Calculated properties

We ran r2SCAN+U shifted to the HSE06 gap on Ni15O16 [R-3m] and found that its refractive index at long wavelengths is 2.36, its electronic permittivity is 5.56, its refractive index at 589 nm is 2.59, its birefringence at long wavelengths is 0.224, its birefringence at 589 nm is 0.328 and its onset of direct absorption at 1 per μm is 1.88 eV.